Computed values

| compound | symmetry | theory | remark | result |
|---|---|---|---|---|
| Li4IrPdPt2 | No. 187 | r²SCAN+rVV10 | - | cell volume V (Z = 1) 106.7 Å³ |
| Se | Cmme | r²SCAN+D3(BJ) | - | cell volume V (8 atoms) 237.3 Å³ |
| ordered MoS0.5Te0.5Se | No. 6 | r²SCAN+rVV10 | - | cell volume V (6 atoms) 129.5 Å³ |
| TbRu2GeC | No. 63 | DFT-PBEsol | - | cell volume V 304.9 Å³; number of atoms in the cell 20; volume per atom 15.25 Å³ |
| Li2PtH6 | Fm-3m | DFT-r2SCAN | - | cell volume V 299.5 Å³; number of formula units Z 4; volume per atom 8.320 Å³ |
| Tm5ZrMnCo9Si2 | P63mc | DFT-r2SCAN | - | cell volume V 546.1 Å³; number of atoms in the cell 36 |
| ZrMoSiGe | No. 25 | DFT-r2SCAN | - | cell volume V (8 atoms) 137.6 Å³; volume per atom 17.20 Å³ |
| KBaTiNbO6 | No. 31 | DFT-r2SCAN | - | cell volume V (20 atoms) 260.2 Å³ |
| VW5Ir2Pt4 | No. 119 | DFT-r2SCAN | - | cell volume V 357.6 Å³; number of atoms in the cell 24 |
| Ag8CdIn7Te8S7I | P1 | HSEsol | - | cell volume V (Z = 1) 920.0 Å³; volume per atom 28.75 Å³ |
| Cr3Co5 | No. 65 | DFT-r2SCAN | - | cell volume V 185.9 Å³; number of formula units Z 2; volume per atom 11.62 Å³ |
| Ag2CdSnS2Se2 | No. 1 | DFT-PBEsol | - | cell volume V 404.3 Å³; number of atoms in the cell 16; volume per atom 25.27 Å³ |
| RhNi4 | No. 139 | DFT (LDA) | - | cell volume V (Z = 2) 108.0 Å³ |
| HgTe2O5 | Pbcn | DFT-r2SCAN | - | cell volume V 559.7 Å³; number of formula units Z 4 |
| BaBrI | No. 216 | DFT-PBEsol | - | cell volume V (Z = 4) 498.4 Å³ |
| Re3MoO12 | P4/mmm | DFT-PBE | - | cell volume V 218.9 Å³; number of formula units Z 1 |
| Ti5Mo3 | No. 123 | DFT-PBEsol | - | cell volume V (8 atoms) 126.1 Å³ |
| ScPdAuIn | No. 216 | DFT-r2SCAN | - | cell volume V (Z = 4) 291.8 Å³ |
| Sr2OsH6 | No. 225 | DFT-r2SCAN | - | cell volume V (36 atoms) 441.8 Å³ |
| NaRa2O6I | No. 225 | DFT-r2SCAN | - | cell volume V 613.2 Å³; number of formula units Z 4; volume per atom 15.33 Å³ |
| Mg2Au2Ag | P4/mbm | SevenNet-0 (machine-learned potential) | - | cell volume V 191.6 Å³; number of atoms in the cell 10 |
| PbTiO3 | R3m | DFT-PBE | - | cell volume V (hexagonal axes, Z = 3) 194.2 Å³ |
| LuThO3Br | No. 129 | optB86b-vdW | - | cell volume V 205.0 Å³; number of formula units Z 2 |
| MgAg2GeTe4 | No. 121 | DFT-HSE06 | - | cell volume V (Z = 2) 513.9 Å³; volume per atom 32.12 Å³ |
| CrFeZnTl | P4mm | PBE+rVV10L | not the ground state | cell volume V (Z = 1) 63.02 Å³ |
| Cu3Ge | No. 139 | DFT-r2SCAN | - | cell volume V 98.93 Å³; number of formula units Z 2 |
| Sr2Pd4As3Pb | No. 115 | DFT-r2SCAN | - | cell volume V 211.7 Å³; number of formula units Z 1; volume per atom 21.17 Å³ |
| MgSb2TiS6 | No. 146 | PBEsol+U | - | cell volume V (hexagonal axes) 646.9 Å³; number of atoms in the cell 30; volume per atom 21.56 Å³ |
| ScCrNi4 | F-43m | DFT-r2SCAN | - | cell volume V 306.0 Å³; number of formula units Z 4 |
| tausonite (SrTiO3) | - | PBE+U | - | cell volume V 62.16 Å³; number of atoms in the cell 5 |
| Ba2ZrSnO6 | No. 225 | DFT-HSE06 | - | cell volume V (Z = 4) 573.4 Å³ |
| ordered Sn0.75Ge0.25Te0.375Se0.625 | No. 139 | PET-OMAD-S (machine-learned potential) | - | cell volume V 860.2 Å³; number of atoms in the cell 32 |